We ran HSEsol on orthorhombic EuI2 in #61 and found that its net magnetic moment is 7.00 μB/formula unit. We ran r2SCAN+rVV10 on MgSnAs2 in #115 and found that its net magnetic moment is 0.00 μB/formula unit. When ScHf2IrGe2 in Cmcm is calculated with r²SCAN, the net magnetic moment is 0.00 μB/formula unit. When Be2ScF7 in #148 is calculated with r²SCAN, the net magnetic moment is 0.00 μB/formula unit. We ran r²SCAN on NiSbO4 in I41md and found that its net magnetic moment is 1.00 μB/formula unit. We ran r²SCAN on Li5Ta6Se12 in #162 and found that its net magnetic moment is 0.00 μB/formula unit. We ran HSE06+D3 on 9R-BaRuO3 in R-3m (remark: in its own antiferromagnetic order) and found that its net magnetic moment is 0.00 μB/formula unit. We ran r²SCAN on Sr3CrO5 in #130 and found that its net magnetic moment is 0.00 μB/formula unit. When SnGe2 in #12 is calculated with r²SCAN, the net magnetic moment is 0.00 μB/formula unit. When Cu6ScO8 in #225 is calculated with r²SCAN, the net magnetic moment is 0.92 μB/formula unit. We ran r2SCAN+D3(BJ)+SOC on PbMnBr4 in #10 (remark: another spin order may be lower) and found that its net magnetic moment is 5.00 μB/formula unit. We ran PBEsol on CdMnTe2 in Pmm2 (remark: not the ground state) and found that its net magnetic moment is 4.99 μB/formula unit. When HfTe in #187 is calculated with r2SCAN+rVV10, the net magnetic moment is 0.00 μB/formula unit. We ran r2SCAN+rVV10 on Ba3(O2)F4 in C2/m and found that its net magnetic moment is 0.00 μB/formula unit. When CuAs2O4 in P42/mbc is calculated with r2SCAN+D3(BJ), the net magnetic moment is 1.00 μB/formula unit. We ran r²SCAN on La4AgIn3 in #123 and found that its net magnetic moment is 0.07 μB/formula unit.